Computed values

| Crystal | Symmetry | Theory | Unit-cell volume [Å³] | Number of atoms in the cell |
|---|---|---|---|---|
| ordered Zr₀.₅Ti₀.₅Zn₂ | F4̄3m, No. 216 | BEEF-vdW | 392.1 | 24 |
| Mg3NiAu4 | P4/mmm | DFT (r2SCAN) | 131.9 | 8 |